Computed values

When GaBP<sub>2</sub> (P-4m2, No. 115) is calculated with GGA-PBEsol, the modulus of rigidity (Hill average) is 83.84 GPa, the polycrystalline Young's modulus (Hill) is 203.3 GPa, the C<sub>11</sub> is 235.2 GPa, the C<sub>12</sub> is 35.59 GPa and the C<sub>13</sub> is 73.30 GPa.
When InAl2B2N5 (Imm2) is calculated with optPBE-vdW, the modulus of rigidity (Hill average) is 124.9 GPa, the polycrystalline Young's modulus (Hill) is 314.3 GPa, the polycrystalline Poisson's ratio ν (Hill average) is 0.258, the isotropic aggregate V<sub>P</sub> is 9.142 km s⁻¹ and the transverse sound velocity v<sub>t</sub> of the polycrystalline aggregate is 5.220 km s⁻¹.
We ran PET-OMat-S (machine-learned potential) on the Ta-Fe compound Ta<sub>7</sub>Fe (Im-3m, No. 229) and found that its modulus of rigidity (Hill average) is 38.00 GPa, its polycrystalline Young's modulus (Hill) is 106.7 GPa, its C<sub>11</sub> is 251.6 GPa, its C<sub>12</sub> is 152.9 GPa, its C<sub>44</sub> is 31.89 GPa and its polycrystalline Poisson's ratio ν (Hill average) is 0.404.
When the Y-Ga-Al compound YGa<sub>3</sub>Al<sub>2</sub> (P-3m1, No. 164) is calculated with MACE-MPA-0 (machine-learned potential), the modulus of rigidity (Hill average) is 22.93 GPa, the polycrystalline Young's modulus (Hill) is 62.31 GPa, the C<sub>11</sub> is 113.0 GPa, the C<sub>12</sub> is 71.29 GPa, the C<sub>13</sub> is 50.85 GPa and the C<sub>33</sub> is 96.56 GPa.
We ran rev-vdW-DF2 on La<sub>2</sub>PbI<sub>2</sub> (lanthanum lead iodide) (R-3m, No. 166) and found that its modulus of rigidity (Hill average) is 11.56 GPa, its polycrystalline Young's modulus (Hill) is 29.34 GPa, its C<sub>11</sub> is 48.45 GPa, its C<sub>12</sub> is 14.64 GPa and its C<sub>13</sub> is 12.03 GPa.
When Fe2Pt3Pd7 (C2/m) is calculated with SevenNet-l3i5 (machine-learned potential), the modulus of rigidity (Hill average) is 68.83 GPa, the polycrystalline Young's modulus (Hill) is 183.4 GPa, the polycrystalline Poisson's ratio ν (Hill average) is 0.332, the isotropic aggregate V<sub>P</sub> is 4.525 km s⁻¹, the transverse sound velocity v<sub>t</sub> of the polycrystalline aggregate is 2.268 km s⁻¹ and the Debye temperature (elastic) is 307.7 K.
When Sc<sub>2</sub>InS (scandium indium sulfide) (R-3m, No. 166) is calculated with PET-OMat-S (machine-learned potential), the modulus of rigidity (Hill average) is 35.67 GPa, the polycrystalline Young's modulus (Hill) is 91.89 GPa, the C<sub>11</sub> is 120.9 GPa, the C<sub>12</sub> is 34.77 GPa, the C<sub>13</sub> is 57.68 GPa and the C<sub>33</sub> is 109.5 GPa.
We ran rVV10 on TiSn3S5Se3 (P3m1) and found that its modulus of rigidity (Hill average) is 18.95 GPa, its polycrystalline Young's modulus (Hill) is 48.38 GPa, its C<sub>11</sub> is 109.0 GPa, its C<sub>12</sub> is 31.63 GPa and its C<sub>13</sub> is 14.79 GPa.
We ran SevenNet-0 (machine-learned potential) on the Ta-Ru-Pt compound Ta<sub>2</sub>RuPt (Cmmm, No. 65) and found that its modulus of rigidity (Hill average) is 30.37 GPa, its polycrystalline Young's modulus (Hill) is 85.92 GPa, its highest Γ-point phonon frequency of the simulation cell is 141.5 cm⁻¹, its polycrystalline Poisson's ratio ν (Hill average) is 0.415, its isotropic aggregate V<sub>P</sub> is 3.531 km s⁻¹ and its transverse sound velocity v<sub>t</sub> of the polycrystalline aggregate is 1.349 km s⁻¹.
When δ-GaSe is calculated with r2SCAN+D3(BJ), the modulus of rigidity (Hill average) is 19.62 GPa, the polycrystalline Young's modulus (Hill) is 48.68 GPa, the C<sub>11</sub> is 103.7 GPa, the C<sub>12</sub> is 27.04 GPa and the C<sub>13</sub> is 9.21 GPa.
We ran PET-OMat-S (machine-learned potential) on SrZnO2 (P4/mmm) and found that its modulus of rigidity (Hill average) is 49.30 GPa, its polycrystalline Young's modulus (Hill) is 126.5 GPa, its C<sub>11</sub> is 194.6 GPa, its C<sub>12</sub> is 141.7 GPa, its C<sub>13</sub> is 25.47 GPa and its C<sub>33</sub> is 150.5 GPa.
We ran PET-OMAD-S (machine-learned potential) on HfZr<sub>3</sub>Pd<sub>4</sub>Ge<sub>4</sub> (hafnium zirconium palladium germanide) (Cm, No. 8) and found that its modulus of rigidity (Hill average) is 58.28 GPa, its polycrystalline Young's modulus (Hill) is 153.6 GPa, its highest Γ-point phonon frequency of the simulation cell is 242.7 cm⁻¹, its E<sub>mix</sub> (ref. ZrPdGe and HfPdGe, both P63mc) is -1.319 meV atom⁻¹, its polycrystalline Poisson's ratio ν (Hill average) is 0.318 and its isotropic aggregate V<sub>P</sub> is 4.820 km s⁻¹.